First-principles data

When CuAu (Pmma) is calculated with PET-OMAD-S (machine-learned potential), the cell volume (Z = 2) is 56.81 Å³. When CaGaTeO6 (P-31c) is calculated with r2SCAN, the cell volume V is 229.0 Å³ and the number of formula units Z is 2. We ran PET-OMat-S (machine-learned potential) on NiFe (R-3m) and found that its unit cell volume (hexagonal axes, 6 atoms) is 67.31 Å³. When Y2MoO6 (P42/mnm) is calculated with r2SCAN, the volume of the unit cell (Z = 2) is 242.6 Å³ and the volume per atom is 13.48 Å³. We ran HSE06 on CuAl2AsSe2 (I-4m2) and found that its conventional cell volume is 267.1 Å³, its number of atoms in the cell is 12 and its volume per atom is 22.26 Å³. When orthorhombic tridymite (silicon(IV) oxide) (C2221) is calculated with PET-OMat-S (machine-learned potential), the cell volume V (Z = 8) is 375.1 Å³. When YRuGa (P-62m) is calculated with MS0, the unit cell volume is 165.2 Å³ and the number of formula units Z is 3. When YIn2Cu3O6 (C2/m) is calculated with PBEsol, the conventional cell volume is 339.5 Å³ and the number of atoms in the cell is 24.